{"compound": "Dy4Te3S4", "space_group": "C2/m, #12", "method": "BSE on r²SCAN", "linear dichroism of the S K edge [Mb]": 0.15, "depth of the S K edge's first peak under the conduction band by the Bethe-Salpeter equation [eV]": -2.9}